Calculated properties

- BaCaTiSe₄ (#11): DFT-r2SCAN volumetric mass density 4.342 g/cm³, average nearest-neighbor distance ⟨d_NN⟩ 2.579 angstrom, lattice constant a 6.980 angstrom, length of lattice vector b 7.065 angstrom, unit-cell parameter c 8.809 angstrom, lattice angle β of the conventional cell 107.6 deg
- Co solute in Cu: DFT-r2SCAN stacking fault energy (SFE) of the pure host 51.1 mJ/m², solute misfit volume 0.419 Å³
- C₄H₁₀CdN₆OS₂ (#13): r2SCAN+rVV10 heat of formation -0.2 eV per atom
- BaZn₂Sn₂ (#129): DFT-r2SCAN spectral reflectance R(λ) at 450 nm 59 %, spectral reflectance R(λ) at 550 nm 56 %, spectral reflectance R(λ) at 633 nm 52 %, spectral reflectance R(λ) at 650 nm 51 %
- ZrPtPdMg (#216): SevenNet-0 (machine-learned potential) (remark: without LO-TO splitting) maximum zone-center phonon frequency (no LO-TO splitting) 244 cm⁻¹
- rutile SnO₂ (#136), aluminum–aluminum complex (Al_Sn–Al_Sn): PBE0 complex binding energy (> 0 is attractive) for Al_Sn (q = 0) + Al_Sn (q = +1) -> (Al_Sn-Al_Sn) (q = +1) 0.35 eV, complex binding energy (> 0 is attractive) for Al_Sn (q = 0) + Al_Sn (q = 0) -> (Al_Sn-Al_Sn) (q = 0) 0.27 eV, complex binding energy (> 0 is attractive) for Al_Sn (q = -1) + Al_Sn (q = 0) -> (Al_Sn-Al_Sn) (q = -1) 0.37 eV, complex binding energy (> 0 is attractive) for Al_Sn (q = -1) + Al_Sn (q = -1) -> (Al_Sn-Al_Sn) (q = -2) -0.44 eV
- Ca₂Hf₃O₈ (#12), free carriers (electrons): HSE06 + spin-orbit coupling Seebeck coefficient at 900 K and a carrier concentration of 1e+18 cm⁻³ -675 uV/K, Seebeck coefficient at 900 K and a carrier concentration of 1e+19 cm⁻³ -477 uV/K, Seebeck coefficient at 900 K and a carrier concentration of 1e+20 cm⁻³ -285 uV/K, Seebeck coefficient at 900 K and a carrier concentration of 1e+21 cm⁻³ -133 uV/K
- CaAg2HfF8 (Pmmm): DFT-HSE06 computed band gap E_g 4.5 eV
- Sr₂Au₁₅Sb₂ (#166): DFT-r2SCAN principal EFG component V_zz at the Sr site 4.28 ×10²¹ V/m², Sr quadrupolar asymmetry parameter η_Q 0.00, magnitude of the Sr quadrupole coupling constant 31.6 MHz, highest nuclear quadrupole resonance frequency of strontium 5.26 MHz, principal EFG component V_zz at the Sb site -5.01 ×10²¹ V/m², Sb quadrupolar asymmetry parameter η_Q 0.00
- Ga₃AsSe₃ (#8): DFT-r2SCAN n for E ∥ (θ = 48° from z, φ = 0° from x) 2.790, n for E ∥ (θ = 42° from z, φ = 180° from x) 2.815, n (E ∥ b) 2.851
- cubic Bi₂Sn₂O₇(110) covered by tetragonal Si₃Ge(112) [diamond structure (110)]: r2SCAN+rVV10 work of separation W_sep 1.50 J m-2, minimum atom–atom distance between film and substrate 1.64 angstrom
- LaAuSn (#216), at 300 K: DFT-r2SCAN upper cut-off frequency enclosing 50% of the integrated spectral thermal conductivity κ(ω) 25 cm⁻¹, upper cut-off frequency enclosing 90% of the integrated spectral thermal conductivity κ(ω) 107 cm⁻¹